Fe₆Ge₅(021) surface (No. 12), terminated by Ge (out of 3 Ge), with 2 Ge (out of 3 Ge) and 2 Fe beneath; DFT (r2SCAN); tensile surface stress averaged over directions 1.8 N/m
Sr3Sc2Bi4 (C2/m); r2SCAN+rVV10 shifted to the HSE06 gap; refractive index at 589 nm (at 53° from c) 3.49; refractive index at 589 nm (along b) 3.56; refractive index at 589 nm (at 19° from a) 4.06